DFT results

## AgNiSe2 (space group R-3m, no. 166)
DFT-r2SCAN results
unscreened plasma energy of free electrons: 4.37 eV
least unscreened plasma energy over polarisations: 3.97 eV
lowest plasmon: 17.72 eV
plasmonic quality −ε1/ε2 at 633 nm: 0.26
sunlight absorbed by an opaque piece: 45 %
daylight through a 10 nm film: 36 %

## Ca3Pt2Sn7 (space group Cmmm, no. 65)
DFT-r2SCAN results
unscreened plasma energy of free electrons: 4.49 eV
least unscreened plasma energy over polarisations: 2.82 eV
lowest plasmon: 12.62 eV
plasmonic quality −ε1/ε2 at 633 nm: 0.34
sunlight absorbed by an opaque piece: 38 %
daylight through a 10 nm film: 27 %

## Ca2AuZn (space group P21/m)
DFT-r2SCAN results
unscreened plasma energy of free electrons: 4.61 eV
least unscreened plasma energy over polarisations: 3.54 eV
lowest plasmon: 4.13 eV
width of clear window above plasmon: 0.00 eV
plasmonic quality −ε1/ε2 at 633 nm: 1.5
sunlight absorbed by an opaque piece: 29 %

## Y5Ni2As (space group I4/mcm, no. 140)
DFT-r2SCAN results
unscreened plasma energy of free electrons: 2.03 eV
least unscreened plasma energy over polarisations: 1.88 eV
lowest plasmon: 13.81 eV
plasmonic quality −ε1/ε2 at 633 nm: 0.06
sunlight absorbed by an opaque piece: 45 %
daylight through a 10 nm film: 32 %

## Ti2RhPtCu2Al2 (space group P-4m2, no. 115)
DFT-r2SCAN results
unscreened plasma energy of free electrons: 3.05 eV
lowest plasmon: 16.09 eV
plasmonic quality −ε1/ε2 at 633 nm: 0.10
sunlight absorbed by an opaque piece: 48 %
daylight through a 10 nm film: 27 %
width of hyperbolic range: 0.00 eV

## TaPtS5 (space group Cmcm, no. 63)
r2SCAN+rVV10 results
unscreened plasma energy of free electrons: 2.44 eV
least unscreened plasma energy over polarisations: 0.50 eV
lowest plasmon: 10.00 eV
sunlight absorbed by an opaque piece: 60 %
daylight through a 10 nm film: 40 %
width of hyperbolic range: 0.16 eV

## CoB (space group Cmcm, no. 63)
DFT-r2SCAN results
unscreened plasma energy of free electrons: 3.41 eV
lowest plasmon: 11.95 eV
sunlight absorbed by an opaque piece: 48 %
daylight through a 10 nm film: 19 %
mean interband ε2 from 800 to 2500 nm: 23

## Sc6Sb2AsSe3 (space group C2/m, no. 12)
DFT-r2SCAN results
unscreened plasma energy of free electrons: 3.33 eV
least unscreened plasma energy over polarisations: 2.91 eV
lowest plasmon: 17.32 eV
sunlight absorbed by an opaque piece: 59 %
daylight through a 10 nm film: 45 %
width of hyperbolic range: 0.00 eV

## Hf3ZrN2 (space group P-3m1)
DFT-r2SCAN results
unscreened plasma energy of free electrons: 3.37 eV
lowest plasmon: 16.57 eV
sunlight absorbed by an opaque piece: 52 %
daylight through a 10 nm film: 30 %
width of hyperbolic range: 0.00 eV
mean interband ε2 from 800 to 2500 nm: 19

## Ca2PtAu3Sn4 (space group P-4m2, no. 115)
DFT-r2SCAN results
unscreened plasma energy of free electrons: 5.37 eV
least unscreened plasma energy over polarisations: 4.65 eV
lowest plasmon: 12.18 eV
plasmonic quality −ε1/ε2 at 633 nm: 0.37
sunlight absorbed by an opaque piece: 36 %
daylight through a 10 nm film: 37 %

## Mg3Au4Al2 (space group C2/m)
DFT-r2SCAN results
unscreened plasma energy of free electrons: 6.79 eV
least unscreened plasma energy over polarisations: 6.28 eV
lowest plasmon: 13.57 eV
plasmonic quality −ε1/ε2 at 633 nm: 0.88
sunlight absorbed by an opaque piece: 24 %
daylight through a 10 nm film: 24 %

## Cu3Ag (space group P-1)
DFT-r2SCAN results
unscreened plasma energy of free electrons: 8.64 eV
least unscreened plasma energy over polarisations: 8.41 eV
plasmonic quality −ε1/ε2 at 633 nm: 1.7
sunlight absorbed by an opaque piece: 18 %
daylight through a 10 nm film: 44 %
width of hyperbolic range: 0.00 eV

## Hf2WAl (space group P4/mmm, no. 123)
DFT-r2SCAN results
unscreened plasma energy of free electrons: 4.30 eV
least unscreened plasma energy over polarisations: 3.45 eV
lowest plasmon: 19.32 eV
sunlight absorbed by an opaque piece: 48 %
daylight through a 10 nm film: 21 %
width of hyperbolic range: 0.00 eV

## NaAc4Co3O12 (space group Im-3, no. 204)
r2SCAN+U results
unscreened plasma energy of free electrons: 1.91 eV
sunlight absorbed by an opaque piece: 78 %
daylight through a 10 nm film: 74 %
mean interband ε2 from 800 to 2500 nm: 6.3

## ScCu8Zn4 (space group I4/mmm, no. 139)
DFT-r2SCAN results
unscreened plasma energy of free electrons: 5.83 eV
least unscreened plasma energy over polarisations: 5.30 eV
lowest plasmon: 12.02 eV
plasmonic quality −ε1/ε2 at 633 nm: 1.2
sunlight absorbed by an opaque piece: 26 %
daylight through a 10 nm film: 33 %

## La2GaAl3 (space group Fmmm, no. 69)
DFT-r2SCAN results
unscreened plasma energy of free electrons: 3.52 eV
least unscreened plasma energy over polarisations: 2.93 eV
lowest plasmon: 12.63 eV
sunlight absorbed by an opaque piece: 50 %
daylight through a 10 nm film: 27 %
width of hyperbolic range: 0.00 eV